Computed values

LiCuTa2O6 (R3), (02-21) surface; r2SCAN; surface energy σ: 1.09 J/m^2
amorphous HfBaSiZrON (19.3 at.% Hf, 9.3 at.% Ba, 7 at.% Si, 3.1 at.% Zr, 47.8 at.% O and 13.5 at.% N); r2SCAN+rVV10 (remark: a learned potential made the glass; this method failed its lab check; its conductivities tend to be low); κAF(100 K): 0.316 W m⁻¹ K⁻¹; κAF(150 K): 0.411 W m⁻¹ K⁻¹; κAF(200 K): 0.481 W m⁻¹ K⁻¹; κAF(250 K): 0.533 W m⁻¹ K⁻¹; κAF(400 K): 0.619 W m⁻¹ K⁻¹; κAF(500 K): 0.646 W m⁻¹ K⁻¹
Sr3Au4 (R-3); r2SCAN; Bader partial charge averaged over Sr sites: 1.41 e; Bader partial charge averaged over Au sites: -1.05 e
cubic Li2AgSn (No. 216); r2SCAN; real dielectric function ε1(633 nm): -4.2; imaginary permittivity ε″ at 633 nm: 1.3